When Cl3 Ga1 I3 Sb1 (#143) is calculated with PBE+D3(BJ), the cell volume V is 263.9 Å³ and the number of formula units Z is 1.

When Zr6C3N2 (C2/m) is calculated with PET-OMAD-S (machine-learned potential), the cell volume (22 atoms) is 297.6 Å³ and the volume per atom is 13.53 Å³.

We ran r2SCAN+rVV10 on Pb2ZrO5 (P21/c) and found that its cell volume (64 atoms) is 921.6 Å³.

We ran rSCAN on Cd2 Se1 Te1 (#156) and found that its unit cell volume is 127.3 Å³, its number of formula units Z is 1 and its volume per atom is 31.84 Å³.

When Al1 Li3 Mo2 O6 (#12) is calculated with r2SCAN+U, the volume of the unit cell (Z = 2) is 229.0 Å³.

When Sn3O4 (Pbcn) is calculated with r2SCAN+rVV10, the conventional cell volume is 448.0 Å³, the number of atoms in the cell is 28 and the volume per atom is 16.00 Å³.

When Br1 Eu2 P1 (#166) is calculated with r2SCAN+rVV10, the unit cell volume (hexagonal axes) is 339.8 Å³, the number of atoms in the cell is 12 and the volume per atom is 28.32 Å³.

We ran GGA-PBE on Ba1 O9 Si3 Ti1 (#188) and found that its unit cell volume is 387.5 Å³, its number of atoms in the cell is 28 and its volume per atom is 13.84 Å³.

When Ni2 Pd4 Pt3 (#107) is calculated with r2SCAN meta-GGA, the unit-cell volume (Z = 2) is 255.2 Å³ and the volume per atom is 14.18 Å³.

When C2 Ca1 K2 O6 (#166) is calculated with r2SCAN meta-GGA, the cell volume (hexagonal axes) is 453.1 Å³, the number of formula units Z is 3 and the volume per atom is 13.73 Å³.

We ran N12 on BaMgAg2Al (I-4m2) and found that its volume of the conventional unit cell is 243.1 Å³, its number of atoms in the cell is 10 and its volume per atom is 24.31 Å³.

We ran optB88-vdW on Cd3 S1 Se2 (#9) and found that its unit cell volume (Z = 4) is 681.0 Å³ and its volume per atom is 28.38 Å³.

When Ca1 Pd1 Si2 Zn1 (#119) is calculated with r2SCAN meta-GGA, the unit-cell volume is 173.3 Å³, the number of formula units Z is 2 and the volume per atom is 17.33 Å³.

We ran GGA-PBEsol on Co2 N3 Ta1 (#12) and found that its unit-cell volume is 209.6 Å³ and its number of atoms in the cell is 24.

When Ba1 Se2 Te1 (#113) is calculated with MACE-MPA-0 (machine-learned potential), the cell volume (Z = 2) is 252.7 Å³.

We ran r2SCAN+D4 on Cl1 H5 Y2 (#156) and found that its volume of the unit cell (8 atoms) is 94.72 Å³.

We ran r2SCAN meta-GGA on Dy1 In3 Rh4 (#229) and found that its unit cell volume is 274.1 Å³, its number of formula units Z is 2 and its volume per atom is 17.13 Å³.

When Al1 Cl1 O1 (#137) is calculated with r2SCAN meta-GGA, the volume of the conventional unit cell is 187.4 Å³, the number of atoms in the cell is 12 and the volume per atom is 15.62 Å³.

We ran PET-OMAD-S (machine-learned potential) on As4 Hf1 Mo1 Nb2 (#25) and found that its volume of the conventional unit cell (8 atoms) is 137.9 Å³.

We ran TM on CsHg2GaTe4 (I222) and found that its volume of the conventional unit cell (Z = 2) is 598.0 Å³.

We ran HSE06 hybrid DFT on RhCuAg7 (Imm2) and found that its unit-cell volume is 298.4 Å³ and its number of atoms in the cell is 18.

We ran r2SCANh on Ba3 Bi4 In4 (#12) and found that its cell volume (Z = 2) is 855.6 Å³ and its volume per atom is 38.89 Å³.

We ran PBE+D3(BJ) on zinc-blende InP (F-43m) and found that its volume of the conventional unit cell is 206.3 Å³ and its number of formula units Z is 4.

We ran MEAM (force field) on Co1 Fe1 Ni1 (#44) and found that its cell volume V is 68.19 Å³ and its number of atoms in the cell is 6.

When Ca1 La2 O6 Ti1 (#148) is calculated with r2SCAN meta-GGA, the unit-cell volume (hexagonal axes, Z = 3) is 407.8 Å³.

When Sr2CaO2ClBr (I4mm) is calculated with GGA-PBEsol, the cell volume (14 atoms) is 288.8 Å³ and the volume per atom is 20.63 Å³.

When Ag1 O3 P1 (#160) is calculated with DFT-LDA, the unit cell volume (hexagonal axes) is 185.5 Å³ and the number of formula units Z is 3.

We ran LDA+U on Zr3TiO8 (C222) and found that its unit-cell volume is 319.8 Å³ and its number of formula units Z is 2.

When Al1 Cd1 (#227) is calculated with DFT-LDA, the volume of the conventional unit cell (16 atoms) is 310.0 Å³.

We ran r2SCAN meta-GGA on Co3 Y1 (#63) and found that its unit cell volume (Z = 4) is 250.2 Å³.

When beta-MoB (Cmcm) is calculated with r2SCAN meta-GGA, the conventional cell volume is 82.48 Å³ and the number of atoms in the cell is 8.

We ran SevenNet-0 (machine-learned potential) on Co6 Cr3 Ga2 In1 (#71) and found that its cell volume is 294.2 Å³, its number of formula units Z is 2 and its volume per atom is 12.26 Å³.